First-principles data

1. PrV2Al20 [Fd-3m]: DFT (r2SCAN) interband ε2 (3 eV) 20, interband ε2 (5 eV) 8.1